Formula, Space group, Method, Result
C16H12Ag2N8, "P-1, triclinic", r2SCAN+rVV10, interlayer spacing in the crystal 3.92 Å; min. interlayer contact length 2.61 Å
RhSc3O6, "R-3, rhombohedral", r²SCAN, shear modulus 72.5 GPa; Young's modulus of elasticity 193 GPa; negative ratio of transverse to axial strain 0.33; calculated density 4.77 g/cc; K 194 GPa; universal anisotropy index (5G_V/GR + KV/KR − 6) 0.16
BeZn3B6O13 (21-31) surface, "R3m, rhombohedral", GGA-PBEsol, surface energy 1.20 J/m2
CoAs2, "Pbca, orthorhombic", r2SCAN shifted to the HSE06 gap, long-wavelength refractive index 4.81; ε∞ 23.1; n(589 nm) 5.40; static electronic birefringence 0.130; birefringence at a wavelength of 589 nm 0.516; lowest photon energy with direct absorption coefficient α_dir ≥ 1 μm⁻¹ 1.25 eV